SrPd2As2 [I4/mmm] | PBEsol | density ρ 7.72 g/cm3 | energy above the lowest-energy combination of other phases 5 meV atom⁻¹ | D(E_F) 0.37 per eV per atom
YPd14Au [P4/mmm] | r2SCAN | Y 4d PDOS at E_F (states/eV/Y atom) 0.10 | Pd 4d PDOS at E_F (states/eV/Pd atom) 1.38 | Au 5d PDOS at E_F (states/eV/Au atom) 0.21
La2Ir2Zn3 [C2/m] | r2SCAN | ε_2^inter(0.5 eV) 49 | ε_2^inter(0.75 eV) 39 | ε_2^inter(1 eV) 36 | ε_2^inter(1.25 eV) 30 | ε_2^inter(1.5 eV) 22 | ε_2^inter(2 eV) 18
MgZnSn [F-43m] | HSE06 | calculated E_gap 0.00 eV
NiRuF6 [R-3], (0001) slab, terminated by a half layer of Ni, with 3 F beneath | r2SCAN+U | surface formation energy 0.60 J m-2
Li2ThP2 [P-3m1], 600 K | r2SCAN | cubic-to-harmonic force ratio in percent at classical thermal displacements 25 | percentage share of four-phonon interactions in the scattering of heat-conducting phonons 8 | 100 × κ_C/(κ_P + κ_C) 5
KBi4F13 [I-4], interstitial F | r2SCAN with HSE06 band edges | (-/0) thermodynamic transition level above the valence band edge 2.16 eV | (-/0) thermodynamic transition level below the conduction band edge 4.45 eV
BaCuS2 [P4/nmm] | r2SCAN | magnitude of e²qQ/h at the Cu site 35.9 MHz | highest zero-field quadrupole resonance frequency of the Cu nuclei 17.9 MHz